First-principles data

Calculations on VWSi4 (F222) with r2SCAN yield a cell volume V (Z = 4) of 313.0 Å³ and a volume per atom of 13.04 Å³.
Calculations on Ge (C2/m) with r2SCAN yield a cell volume V of 293.8 Å³ and a number of atoms in the cell of 12.
Calculations on Sr3SnSe4 (P4/mmm) with r²SCAN+rVV10 yield a cell volume V (Z = 1) of 237.0 Å³.
With MACE-MPA-0 (machine-learned potential), we obtain for Nb3CN2 (P-6m2) a cell volume V (6 atoms) of 67.11 Å³.
Calculations on RbNaLi2Cl6 (Pmm2) with PBEsol yield a cell volume V (10 atoms) of 231.7 Å³.
With PET-OMat-S (machine-learned potential), we obtain for CoIr3Sn4 (R3) a cell volume V (hexagonal axes) of 418.2 Å³ and a number of formula units Z of 3.
Calculations on Hf3Mn2Pd (P4/mmm) with vdW-DF-C09 yield a cell volume V (6 atoms) of 96.37 Å³.
With MACE-MPA-0 (machine-learned potential), we obtain for Hf2Ti3Ir (R-3m) a cell volume V (hexagonal axes) of 325.6 Å³ and a number of formula units Z of 3.
Calculations on ScAlTaVO8 (I-4) with LDA+U yield a cell volume V of 231.2 Å³, a number of formula units Z of 2 and a volume per atom of 9.634 Å³.
With r²SCAN+U, we obtain for calcium ferrate(IV) (Pnma) a cell volume V (Z = 4) of 214.4 Å³.
With HSE06, we obtain for nickel monogermanide (C2/m) a cell volume V (Z = 8) of 210.7 Å³.
Calculations on SnGe2SiTe2S6 (P1) with r2SCAN yield a cell volume V of 338.2 Å³ and a number of formula units Z of 1.
With PBE, we obtain for fcc gold a cell volume V (4 atoms) of 72.62 Å³ and a volume per atom of 18.15 Å³.
Calculations on K2ClBr (R-3m) with PBEsol yield a cell volume V (hexagonal axes) of 393.3 Å³ and a number of formula units Z of 3.
With optB86b-vdW, we obtain for ZrTiS6 (Pm) a cell volume V (8 atoms) of 156.6 Å³.
Calculations on SrV2PdSe8 (P-3) with HSE06 yield a cell volume V (12 atoms) of 298.1 Å³.
Calculations on La3CuCl3 (Pm-3m) with r²SCAN+rVV10 yield a cell volume V of 203.3 Å³ and a number of formula units Z of 1.
With LDA, we obtain for dimagnesium silicate (I4/mmm) a cell volume V (Z = 2) of 125.9 Å³ and a volume per atom of 8.990 Å³.
Calculations on ZrTi3C2 (Pm) with HSEsol yield a cell volume V of 82.51 Å³ and a number of atoms in the cell of 6.
With r2SCAN, we obtain for Ca2Pd2Sn (C2/c) a cell volume V (20 atoms) of 456.6 Å³ and a volume per atom of 22.83 Å³.
With MACE-MPA-0 (machine-learned potential), we obtain for ZnSi2O5 (C2/c) a cell volume V of 325.6 Å³ and a number of formula units Z of 4.
With PET-MAD-S 1.6 (machine-learned potential), we obtain for SrAgO2 (C2/m) a cell volume V of 247.1 Å³, a number of formula units Z of 4 and a volume per atom of 15.45 Å³.
Calculations on Y2Pt2In3 (C2/m) with r2SCAN yield a cell volume V (Z = 2) of 310.1 Å³.
Calculations on Sn3PbTe4 (Pm-3m) with PET-OMAD-S (machine-learned potential) yield a cell volume V of 253.2 Å³ and a number of formula units Z of 1.
With r2SCAN, we obtain for Ta4Nb2Al7 (R3m) a cell volume V (hexagonal axes, 39 atoms) of 629.5 Å³.
Calculations on MgCdZnHgS4 (I-4) with r²SCAN0 yield a cell volume V of 368.2 Å³, a number of atoms in the cell of 16 and a volume per atom of 23.01 Å³.
With r2SCAN, we obtain for Y2Pd4InSn3 (P-4m2) a cell volume V (10 atoms) of 215.0 Å³.
With r2SCAN, we obtain for HgSc2SeTe3 (P1) a cell volume V (Z = 1) of 248.2 Å³.
With SevenNet-0 (machine-learned potential), we obtain for Ti2InN MAX phase a cell volume V (8 atoms) of 116.6 Å³.
Calculations on MgCdAl4O8 (F-43m) with mBEEF yield a cell volume V of 559.8 Å³ and a number of formula units Z of 4.
With PET-OMAD-S (machine-learned potential), we obtain for PtZn8 (I4/mmm) a cell volume V of 249.5 Å³ and a number of formula units Z of 2.
With HSE06, we obtain for Co6Zn3Sn2Pb (Immm) (remark: doubtful: the cells may differ in a second way, such as a distortion that only some of them made, so their differences needn't come from the stated change) a cell volume V of 374.3 Å³, a number of atoms in the cell of 24 and a volume per atom of 15.60 Å³.